Calculated properties

formula, space group, theory, remark, result
PoTe, P4/mmm, r2SCAN+rVV10, -, magnetic moment per formula unit 0.00 μB
V2Mn3Al, Cmmm, DFT (r2SCAN), doubtful, magnetic moment 4.05 μB/formula unit
Al2BeS4, Fd-3m, HSEsol, -, total magnetic moment 0.00 μB per formula unit
Pt4AsS3, P-42m, DFT (r2SCAN), -, total spin moment 0.00 μB per formula unit